According to r²SCAN, monoclinic InSc2Ge (P2_1/m) has a magnitude of C_Q(Ge) of 27.0 MHz and a highest NQR transition frequency for Ge of 4.47 MHz.
According to r2SCAN+rVV10, monoclinic ZrRb2CsCl8 (P2/m) has a magnitude of C_Q(Rb) of 8.03 MHz, a highest NQR transition frequency for Rb of 4.15 MHz, a main component V_zz of the EFG tensor at Zr of 2.05 ×10²¹ V/m², a zirconium electric field gradient (EFG) asymmetry parameter of 0.69, a magnitude of C_Q(Zr) of 8.74 MHz and a highest NQR transition frequency for Zr of 2.43 MHz.